First-principles data

kesterite BeCu2Se4Sn, Er substitutional on Cu, 2a site (0, 0, 0), most favorable growth conditions for the defect by r²SCAN with HSE06 band edges (remark: further charges may be stable) -> formation energy with the Fermi level at midgap 2.44 eV
CaGeMg3N4 (No. 8), Co substitutional on Mg, Wyckoff 2a, (x, y, z) = (0.34, 0, 0.54), μi fixed by the compound's decomposition products by r²SCAN with HSE06 band edges (remark: further charges may be stable) -> formation energy with the Fermi level at midgap 1.07 eV
Al2BaTe4 (No. 125), Ba self-interstitial, growth conditions giving the lowest defect formation energy by r²SCAN+rVV10 with HSE06 band edges (remark: further charges may be stable) -> formation energy with the Fermi level at midgap 0.52 eV
B2Ba2ClHoO6 (No. 11), Si substitutional on B, 2e site at (0.62, 0.25, 0.27), most favorable growth conditions for the defect by r²SCAN with HSE06 band edges -> formation energy with the Fermi level at midgap 0.84 eV
yttrium aluminum garnet (Al5O12Y3), Cl substitutional on O, growth conditions giving the lowest defect formation energy by r²SCAN with HSE06 band edges (remark: further charges may be stable) -> formation energy with the Fermi level at midgap 1.38 eV
arsenopyrite-type RhP2 (P21/c), N on P's site, site 4e at 0.17 0.12 0.81, in the growth that favours it most by r²SCAN with HSE06 band edges -> formation energy with the Fermi level at midgap 2.69 eV
N8Si6Sr (No. 44), S substitutional on N, growth environment most conducive to this defect, lattice site 4c (0.21, 0, 0.56) by r²SCAN with HSE06 band edges (remark: further charges may be stable) -> formation energy with the Fermi level at midgap 2.31 eV
ordered In0.75Al0.25As (No. 215), Pm substitutional on In, growth conditions giving the lowest defect formation energy by r²SCAN+rVV10 with HSE06 band edges -> formation energy with the Fermi level at midgap 2.02 eV